Simulation summary

PBEsol run on TiFe2Ga (space group Fm-3m), +1.5% biaxial strain in the (001) plane, other dimensions held (remark: doubtful: the cells may differ in a second way, such as a distortion that only some of them made, so their differences needn't come from the stated change) finished: N(E) within ~0.2 eV of E_F = 0.862 states/eV per atom